DFT results

Within r2SCAN, La4In3Ge [Pmm2] is found to have a normalized volume derivative of the magnetic moment, (V/M)(dM/dV) of -0.19 and a bulk modulus (K) of 52.4 GPa.
Fe4AlGeO8 [P21] was studied in r2SCAN, where its decomposition energy ΔEd (compound minus competing phases) equals 50 meV/atom.
BaAu2Zn [Pnma] was studied in r2SCAN, where its imaginary part of the interband dielectric function at 3 eV equals 8.3 and its imaginary part of the interband dielectric function at 5 eV equals 5.5.
Within r2SCAN, TaNi2B2 [I4/mmm] is found to have an unscreened intraband plasma energy of 5.26 eV, a lowest bare plasma energy over all polarisations of 4.10 eV, a lowest plasmon frequency of 21.42 eV, a plasmonic figure of merit −ε′/ε″ at 633 nm of 0.06, a solar absorptance of an opaque sample of 39 % and a luminous transmittance T_lum for a 10 nm thin film of 26 %.
Within r2SCAN, Sc2Hf3Co2 [C2/m] is found to have a C44 of 54.3 GPa, a C55 of 45.2 GPa, a C66 of 57.6 GPa, a C15 of -1.6 GPa, a C25 of 4.7 GPa and a C35 of 4.1 GPa.
Within r²SCAN with HSE06 band edges, In_i in InGa3O6 [P-1] is found to have a (+1/0) thermodynamic transition level above the valence band edge of 3.73 eV and a (+1/0) thermodynamic transition level below the conduction band edge of 0.03 eV.
Within r2SCAN, Zr5RuRh2 [Pbam] is found to have a σ_abs/V for a small spherical nanoparticle in water at λ = 400–700 nm of 13 μm²/μm³ and a σ_abs/V for a small spherical nanoparticle in water at λ = 700–1350 nm of 3.7 μm²/μm³.
Within r²SCAN with spin–orbit coupling, p-type carriers in alpha-quartz-type BeF2 (remark: The holes are so heavy that they may hop rather than move in bands, which the calculation assumes) is found to have a Seebeck coefficient α for a doping density of 1e+18/cm³ at 300 K of 855 μV K⁻¹, a Seebeck coefficient α for a doping density of 1e+19/cm³ at 300 K of 657 μV K⁻¹, a Seebeck coefficient α for a doping density of 1e+20/cm³ at 300 K of 459 μV K⁻¹ and a Seebeck coefficient α for a doping density of 1e+21/cm³ at 300 K of 260 μV K⁻¹.
Within r²SCAN and r²SCAN+rVV10, HgCd2S3 [Cmc21] is found to have an εs of 11.
Y2RuIr3P4 [P-4m2] was studied in r2SCAN, where its phosphorus 3p occupation number per atom equals 3.5 and its P 3p-band center vs. EF (occupied states) equals -5.48 eV.
Y2NiZn2 [C2/m] was studied in r2SCAN, where its formation energy equals -0.4 eV atom⁻¹.
Within r2SCAN, Sc2Ir5ZnSi2 [P4/mbm] is found to have a scandium 3d occupation number per atom of 1.8, a Sc 3d-band center vs. EF (occupied states) of -2.92 eV, an iridium 5d occupation number per atom of 8.2, an Ir 5d-band center vs. EF (occupied states) of -3.23 eV, a zinc 3d occupation number per atom of 9.9 and a Zn 3d-band center vs. EF (occupied states) of -7.21 eV.
SrCaMgAsP [Cmc21] was studied in r²SCAN with spin–orbit coupling, where its depth of the split-off band below the valence-band maximum equals 0.16 eV, its SOC-induced valence-band spin splitting equals 11 meV, its k-linear spin-splitting coefficient of the valence band equals 0.16 eV Å and its spin-splitting energy ΔE (CB) equals 0.00 meV.
La2Ru12As7 [P-6] was studied in r2SCAN, where its average Bader volume of La equals 19.4 Å³, its average Bader volume of Ru equals 15.9 Å³ and its average Bader volume of As equals 14.8 Å³.
Within HSE06, K3OCl [Pnma] is found to have a calculated electronic band gap of 2.4 eV.
Ba2NF [I41/amd] was studied in r2SCAN, where its N quadrupolar coupling magnitude equals 0.863 MHz, its maximum nitrogen nuclear quadrupole resonance (NQR) frequency equals 0.647 MHz, its Vzz(F) equals -0.173 ×10²¹ V/m² and its EFG asymmetry parameter η at the F site equals 0.00.
RbLiH2Br2Cl2 [C2] was studied in PBEsol+D3, where its compression modulus equals 15 GPa.
SrWO2N [P1] was studied in r2SCAN, where its C11 equals 352 GPa, its C12 equals 113 GPa, its C13 equals 144 GPa, its C22 equals 380 GPa, its C23 equals 124 GPa and its C33 equals 344 GPa.
Within r2SCAN, a (10-11)-oriented Cu6Ge surface [R-3m] (terminated by Cu over Cu, Cu and Ge) is found to have an outward displacement of the outermost Cu atoms relative to the slab centre of -0.29 Å.
Nb4Rh5Ga [Pmmm] was studied in r2SCAN, where its minimum Rh–Rh interatomic distance equals 2.71 Å, its nearest-neighbour Rh–Ga distance equals 2.73 Å and its nearest-neighbour Nb–Rh distance equals 2.75 Å.
Within r²SCAN+rVV10, Pnma YF3(111) grown on Fm-3m Rh(110) (remark: this method missed its lab check) is found to have a bulk-crystal DC dielectric constant of the film material in the thickness direction of 11.2 and an ion-clamped dielectric constant of the film's bulk crystal perpendicular to the film plane of 2.57.
Within r2SCAN, PrNiGe [Pnma] is found to have a volumetric mass density of 7.77 g/cm³, a decomposition energy ΔEd (compound minus competing phases) of 55 meV/atom and a D(EF) of 0.90 per eV per atom.
ZnTl2SnP4 [I-42m] was studied in MACE-MPA-0 (machine-learned potential), where its compression modulus equals 63 GPa.
a (1 1 1)-oriented PaPt5 surface [F-43m] (terminated by 3 Pt over Pt) was studied in r2SCAN, where its electron work function equals 5.3 eV.